Computed values

## B2 PrHg
DFT-r2SCAN results
shear modulus G: 18.4 GPa
modulus of elasticity: 50.1 GPa
Poisson's ratio (μ): 0.36
volumetric mass density: 9.99 g cm⁻³
hydrostatic bulk modulus: 60.8 GPa
universal anisotropy index A^U: 0.37

## RbLaTa2O7 (space group #123)
DFT-r2SCAN results
shear modulus G: 31.9 GPa
modulus of elasticity: 85.2 GPa
Poisson's ratio (μ): 0.34
volumetric mass density: 6.87 g cm⁻³
hydrostatic bulk modulus: 81.7 GPa
universal anisotropy index A^U: 13